Calculated properties

Formula; Space group; Functional; Mean imaginary part of the interband dielectric function from 800 to 2500 nm
TaCoRu; P63/mmc; r²SCAN; 32
tetragonal AgBi2Pd9; P4/mmm; r²SCAN; 56
tetragonal HfRh4SnZn2; P4/mmm; r²SCAN; 30
trigonal Co2Ir2Rh; P-3m1; r²SCAN; 84
TbMo6Se8; R-3; r²SCAN; 3.8
tetragonal AlAu2Cu2MgSc2; P-4m2; r²SCAN; 36
orthorhombic Ge2NiRh; Pmc21; r²SCAN; 22
hexagonal Ga3Mg3PdSi2; P-62m; r²SCAN; 28
orthorhombic Ge3SrY; Cmcm; r²SCAN; 25
LaNiRuP2; I-4m2; r²SCAN; 41
tetragonal NiPdZr4; P4/mcc; r²SCAN; 64
tetragonal Co2MnNNi; P4/mmm; r²SCAN; 31
rhombohedral Al3FeSc2; R-3m; r²SCAN; 26
rhombohedral Ca3PdPt8; R-3m; r²SCAN; 46
tetragonal AgOSc2Zr; P4/mmm; r²SCAN; 24
orthorhombic B3Nb2Ni; Fmmm; r²SCAN; 36
rhombohedral Ba2GaNi2; R-3m; r2SCAN+rVV10; 17